Simulation summary

At the DFT-r2SCAN level, the (001) surface plane of Ag₂Co₂Te₅Se [Pmmn, #59] shows a work function of 3.8 eV.